compound, symmetry, system, method, remark, result
orthorhombic C2Br3N, "Cmc21, #36", pressurized to 3 GPa, r²SCAN, -, theoretical minimum direct energy gap 2.870 eV
trigonal Zr3Ge2C2, "P-3m1, #164", -, r²SCAN, -, crystallographic density D_x 6.45 g/cc; cohesive energy of the solid 6.47 eV atom⁻¹; total DOS at the Fermi energy 0.209 per eV per atom
orthorhombic ZnScRhO4 (001) surface, "Imma, #74", terminated by a half-occupied layer of Rh2O4 over Zn, r²SCAN, -, position of filled surface states above the valence band edge 0.44 eV; unoccupied surface-state position below the conduction band edge 0.32 eV; azimuthally averaged tensile surface stress -0.2 N/m
"indium(110)/TiRu(100) stack, fit 4", -, -, r2SCAN+rVV10, -, ideal work of separation 3.33 J/m^2; minimum atom–atom distance between film and substrate 2.75 angstrom; interfacial contact potential 0.287 eV
MgInSn3, Ama2, -, r²SCAN, -, incompressibility 39 GPa
MgMn2(PO4)2F2, P1, -, r2SCAN+U shifted to the HSE06 gap, -, photon energy at which the direct absorption coefficient reaches 1 μm⁻¹ 3.26 eV; theoretical onset–gap separation (E_onset − E_gap) 0.05 eV; photon energy at which the direct absorption coefficient reaches 10 μm⁻¹ 3.48 eV; α_dir(589 nm) 0.00 per μm; ideal PCE at 0.5 μm absorber thickness (direct transitions only) 2.4 %
tetragonal Ca2AgZn, "P4/mmm, #123", -, r²SCAN, -, imaginary dielectric function ε_2 (interband only) at 3 eV 6.3; imaginary dielectric function ε_2 (interband only) at 5 eV 3.5
orthorhombic SrCeO2I, "Cmcm, #63", -, r2SCAN+U, -, effective density of states at the valence band edge at 300 K 6.9e+20 per cm³; spacing between the uppermost valence band and the next one of like spin 0.00 eV; energy distance to the opposite-spin VBM 2.88 eV
tetragonal Pt2Ni2AgIrAl6, "I4mm, #107", -, r²SCAN, -, crystallographic density D_x 9.865 g/cc; nearest-neighbor distance averaged over all atoms 2.552 angstrom; cell length a 4.262 angstrom; unit cell dimension c 17.97 angstrom; average nearest-neighbor distance around Ag (CN = 14) 2.822 angstrom; average nearest-neighbor distance around Ir (CN = 14) 2.806 angstrom
monoclinic Ba3Pt2O7, "Cc, #9", -, r²SCAN, -, mean atoms-in-molecules (AIM) basin volume for Ba 23.5 Å3; mean atoms-in-molecules (AIM) basin volume for Pt 15.0 Å3; mean atoms-in-molecules (AIM) basin volume for O 13.5 Å3
trirutile Cr2WO6 (100) surface, -, film thickness 6.8 Å, r²SCAN, not the ground state, maximum site-projected spin moment 2.536 μ_B
orthorhombic InAl2N3, "Cmc21, #36", n-type conduction, HSE06 + SOC, -, Seebeck coefficient at 300 K and a carrier concentration of 1e+18 cm⁻³ -330 uV/K; Seebeck coefficient at 300 K and a carrier concentration of 1e+19 cm⁻³ -149 uV/K; Seebeck coefficient at 300 K and a carrier concentration of 1e+20 cm⁻³ -41 uV/K
tetragonal Ba4AuZn, "P4/mmm, #123", -, r2SCAN+rVV10, -, total spin mag. moment incl. SO coupling 0.77 μB per formula unit
Ca3In2O6, Pmc21, -, r²SCAN, -, hole effective mass along the a axis 1.4 mₑ
P63/mmc Nb2GaC(10-10) on C2/m SrBi2O4(100), -, -, r2SCAN+rVV10 with HSE06 band edges, this method failed a lab check: a barrier's change between two metals on one substrate, electron barrier height 0.28 eV; hole barrier height 3.26 eV
HfGa2Al, I4/mmm, (101) surface, r²SCAN, -, work function Φ 4.34 eV
orthorhombic CaPb3Te4, "Cmmm, #65", -, r2SCAN+rVV10, -, crystallographic density D_x 7.20 g/cc; decomposition energy ΔE_d (compound minus competing phases) 14 meV/atom; cohesive energy of the solid 3.53 eV atom⁻¹
monoclinic NH4MnCl3, "P21/c, #14", -, r2SCAN+U+rVV10, -, magnetic moment 0.00 Bohr magnetons per atom
indium nitride (11-20)/cubic strontium zirconate (100), -, -, r2SCAN+rVV10 with HSE06 band edges, -, valence-band edge of the film above that of the substrate 1.16 eV; conduction-band edge of the film above that of the substrate -3.01 eV
C16H9BCl4F2N2O, P-1, -, r2SCAN+rVV10, -, modulus of the oxygen nuclear quadrupole coupling e²Qq/h 10.4 MHz; highest zero-field quadrupole resonance frequency of the O nuclei 2.94 MHz
orthorhombic CdHg2Te2Se, "Cmc21, #36", -, Stillinger-Weber (force field), -, V/N 31.7 Å^3/atom
triclinic IrP3O9, "P-1, #2", at a temperature of 300 K, r²SCAN, -, "phononic part of the thermal conductivity for heat flow along the crystallographic a axis 6.4 W m⁻¹ K⁻¹; κ_L,b 5.0 W m⁻¹ K⁻¹; c-axis lattice thermal conductivity 6.7 W m⁻¹ K⁻¹"
tetragonal LaIrSn3 (100) surface, "I4mm, #107", film thickness 4.8 Å, r2SCAN+SOC, -, work function Φ 4.07 eV
monoclinic Ba2Sb3 (021) surface, "P21/c, #14", -, r2SCAN+rVV10, perhaps lowered by a distortion, surface energy per unit area 0.53 J/m^2